DFT results

compound	symmetry	theory	vibrational free energy (50 K) [meV/atom]	vibrational free energy (100 K) [meV/atom]	vibrational free energy (200 K) [meV/atom]	vibrational free energy (298 K) [meV/atom]	vibrational free energy (600 K) [meV/atom]	vibrational free energy (1000 K) [meV/atom]
FeIr2	Cmcm	DFT (r2SCAN)	29	25	6	-24	-161	-401
CaGa₂As₂ (calcium gallium arsenide)	P6₃/mmc, No. 194	DFT (r2SCAN)	30	26	7	-24	-159	-399